First-principles data

Q: What does GGA-PBEsol give for cubic TlWO3 (Pm-3m)?
A: The net moment is 0.00 μB per formula unit.

Q: What does HSE06 hybrid DFT give for TlVCl3 (P63/mmc)?
A: The net moment is 0.00 μB per formula unit.

Task: estimate the r²SCAN+U result for orthorhombic RhVO4 (Pnc2).
Answer: net moment 0.00 μB per formula unit

Q: What does rVV10 give for RbOs2O6 beta-pyrochlore?
A: The net moment is 0.00 μB per formula unit.

Q: What does r²SCAN+rVV10 give for cubic La4InTe3 (Pm-3m)?
A: The net moment is 0.00 μB per formula unit.

Q: What does r²SCAN+rVV10 give for tetragonal BaMgBiF (P4/nmm)?
A: The net moment is 0.00 μB per formula unit.

Q: What does r2SCAN meta-GGA give for orthorhombic Cs2Zn3GeSb4 (Ibam)?
A: The net moment is 0.00 μB per formula unit.

Task: estimate the r²SCAN+U result for Tl2NiO4 (Ima2).
Answer: net moment 0.00 μB per formula unit

Task: estimate the GGA-PBE result for orthorhombic Mn2SeSO8 (Amm2) (remark: another spin order may be lower).
Answer: net moment 10.00 μB per formula unit

Task: estimate the r2SCAN meta-GGA result for orthorhombic La3O4(NO3) (Cmmm).
Answer: net moment 0.00 μB per formula unit

Q: What does r2SCAN meta-GGA give for cubic Mo6CoIr (Pm-3) (remark: another spin order may be lower)?
A: The net moment is 2.80 μB per formula unit.

Task: estimate the r²SCAN+rVV10 result for monoclinic RbCoOSe (P21).
Answer: net moment 0.00 μB per formula unit

Q: What does r²SCAN+rVV10 give for trigonal InSbSe (P3m1)?
A: The net moment is 0.00 μB per formula unit.

Task: estimate the GGA-PBE result for trigonal Au7P10I (P-31m).
Answer: net moment 0.00 μB per formula unit

Q: What does revTPSS give for Pb2CoZnO4 (P4/mmm) (remark: another spin order may be lower)?
A: The net moment is 1.79 μB per formula unit.

Q: What does GGA-PBE give for orthorhombic Co3Pd (Pmmm) (remark: another spin order may be lower)?
A: The net moment is 5.54 μB per formula unit.